Simulation summary

DFT (r2SCAN) run on Re2Dy2Si2B (C2/m), (001) facet finished: adsorption energy of the undissociated CH4 molecule with the r²SCAN meta-GGA = -0.26 eV